{"compound": "tetragonal intermetallic La2Ir3PtAl4", "space_group": "No. 115", "method": "r2SCAN", "mean Bader charge (La) [e]": 1.62, "mean Bader charge (Ir) [e]": -2.89, "mean Bader charge (Pt) [e]": -1.99, "mean Bader charge (Al) [e]": 1.86}